Calculated properties

We ran r2SCAN+rVV10 on C18H18FNO (P-1, no. 2) and found that its nearest neighbours (H–N) is 1.01 Å, its nearest neighbours (C–H) is 1.08 Å, its nearest neighbours (C–F) is 1.36 Å, its nearest neighbours (C–C) is 1.38 Å, its nearest neighbours (C–N) is 1.39 Å and its nearest neighbours (C–O) is 1.42 Å.